Calculated properties

Q: What does r²SCAN+rVV10 give for amorphous As37Ag5S58 (remark: a learned potential made the glass)?
A: The isochoric specific heat capacity from harmonic phonons at 500 K is 0.465 J g⁻¹ K⁻¹ and the isochoric specific heat capacity from harmonic phonons at 600 K is 0.470 J g⁻¹ K⁻¹.

Task: estimate the r²SCAN+rVV10 result for amorphous Si66Ca34 oxynitride with 19% N (remark: a learned potential made the glass).
Answer: isochoric specific heat capacity from harmonic phonons at 500 K 0.918 J g⁻¹ K⁻¹ and isochoric specific heat capacity from harmonic phonons at 600 K 0.969 J g⁻¹ K⁻¹

Q: What does r²SCAN+rVV10 give for a-Hf–Nb–O (17.1 at.% Hf, 14 at.% Nb and 69 at.% O) (remark: a learned potential made the glass)?
A: The isochoric specific heat capacity from harmonic phonons at 500 K is 0.406 J g⁻¹ K⁻¹ and the isochoric specific heat capacity from harmonic phonons at 600 K is 0.420 J g⁻¹ K⁻¹.

Task: estimate the r2SCAN meta-GGA result for FeTaB metallic glass (atomic ratio Fe:Ta:B = 71:8:21) (remark: a learned potential made the glass).
Answer: isochoric specific heat capacity from harmonic phonons at 100 K 0.197 J g⁻¹ K⁻¹, isochoric specific heat capacity from harmonic phonons at 150 K 0.276 J g⁻¹ K⁻¹, isochoric specific heat capacity from harmonic phonons at 200 K 0.325 J g⁻¹ K⁻¹, isochoric specific heat capacity from harmonic phonons at 250 K 0.355 J g⁻¹ K⁻¹, isochoric specific heat capacity from harmonic phonons at 300 K 0.376 J g⁻¹ K⁻¹ and isochoric specific heat capacity from harmonic phonons at 400 K 0.400 J g⁻¹ K⁻¹

Q: What does r2SCAN meta-GGA give for amorphous Fe85B10C5 (remark: a learned potential made the glass; some cells are partly ordered)?
A: The isochoric specific heat capacity from harmonic phonons at 100 K is 0.238 J g⁻¹ K⁻¹, the isochoric specific heat capacity from harmonic phonons at 150 K is 0.334 J g⁻¹ K⁻¹, the isochoric specific heat capacity from harmonic phonons at 200 K is 0.390 J g⁻¹ K⁻¹, the isochoric specific heat capacity from harmonic phonons at 250 K is 0.424 J g⁻¹ K⁻¹, the isochoric specific heat capacity from harmonic phonons at 300 K is 0.445 J g⁻¹ K⁻¹ and the isochoric specific heat capacity from harmonic phonons at 400 K is 0.470 J g⁻¹ K⁻¹.

Task: estimate the r²SCAN+rVV10 result for a-Zn18.9In14.3Sn8.8O58 (remark: a learned potential made the glass).
Answer: isochoric specific heat capacity from harmonic phonons at 100 K 0.186 J g⁻¹ K⁻¹, isochoric specific heat capacity from harmonic phonons at 150 K 0.268 J g⁻¹ K⁻¹, isochoric specific heat capacity from harmonic phonons at 200 K 0.330 J g⁻¹ K⁻¹, isochoric specific heat capacity from harmonic phonons at 250 K 0.375 J g⁻¹ K⁻¹, isochoric specific heat capacity from harmonic phonons at 300 K 0.407 J g⁻¹ K⁻¹ and isochoric specific heat capacity from harmonic phonons at 400 K 0.447 J g⁻¹ K⁻¹

Task: estimate the r²SCAN+rVV10 result for a-Si–Ca–O–N (29.7 at.% Si, 14 at.% Ca, 22.6 at.% O and 33.8 at.% N) (remark: a learned potential made the glass).
Answer: isochoric specific heat capacity from harmonic phonons at 500 K 0.909 J g⁻¹ K⁻¹ and isochoric specific heat capacity from harmonic phonons at 600 K 0.962 J g⁻¹ K⁻¹

Task: estimate the r²SCAN+rVV10 result for a-Si–Y–Sr–O (24.3 at.% Si, 8.6 at.% Y, 2.9 at.% Sr and 64.3 at.% O) (remark: a learned potential made the glass).
Answer: isochoric specific heat capacity from harmonic phonons at 500 K 0.751 J g⁻¹ K⁻¹ and isochoric specific heat capacity from harmonic phonons at 600 K 0.792 J g⁻¹ K⁻¹